First-principles data

Calculations on MgInAlO4 [Imma] with PBEsol yield a volume of the unit cell (Z = 4) of 312.9 Å³ and a volume per atom of 11.17 Å³.

With PBE, we obtain for ZrWC2 (zirconium tungsten carbide) [R-3m] a volume of the unit cell (hexagonal axes) of 138.7 Å³ and a number of atoms in the cell of 12.

With r2SCAN, we obtain for YCu4Si2 [Cmmm] a volume of the unit cell of 202.3 Å³ and a number of formula units Z of 2.

Calculations on chalcopyrite CuGaSe2 [I-42d] with PET-OMAD-S (machine-learned potential) yield a volume of the unit cell (Z = 4) of 343.7 Å³.

With PET-MAD-S 1.6 (machine-learned potential), we obtain for Fr2ZnCdAs2 (francium zinc cadmium arsenide) [P-6m2] a volume of the unit cell of 206.1 Å³ and a number of formula units Z of 1.

Calculations on Cd3S2Se [Immm] with r2SCAN-L yield a volume of the unit cell of 256.7 Å³, a number of formula units Z of 2 and a volume per atom of 21.39 Å³.

Calculations on rock-salt titanium carbide with PBE yield a volume of the unit cell of 81.45 Å³ and a number of atoms in the cell of 8.

With r2SCAN+U, we obtain for rhodium vanadate [P21212] a volume of the unit cell of 119.4 Å³ and a number of formula units Z of 2.